Task: estimate the DFT (PBEsol) result for GaAu2Sb (R3m).
Answer: conventional cell volume (hexagonal axes, Z = 3) 250.5 Å³

Q: What does PET-OMat-S (machine-learned potential) give for RuS2 (Pnnm)?
A: The conventional cell volume is 92.84 Å³ and the number of atoms in the cell is 6.

Task: estimate the MACE-MPA-0 (machine-learned potential) result for Bi2Ba5OSe (P4/mmm).
Answer: conventional cell volume (9 atoms) 351.9 Å³

Q: What does PBE+D3(BJ) give for TiZr3Se8 (Pmm2)?
A: The conventional cell volume is 299.4 Å³ and the number of formula units Z is 1.

Task: estimate the DFT (PBEsol) result for CdSnS2 (R-3m).
Answer: conventional cell volume (hexagonal axes, Z = 3) 261.5 Å³

Task: estimate the r2SCAN meta-GGA result for Ag3ClI2 (Imm2).
Answer: conventional cell volume (12 atoms) 387.1 Å³

Task: estimate the r2SCAN+SOC result for NbTi3N4 (I4/mmm).
Answer: conventional cell volume (16 atoms) 157.2 Å³

Task: estimate the r2SCAN+rVV10 result for RbRu2O5(OH) (Imm2).
Answer: conventional cell volume (20 atoms) 232.8 Å³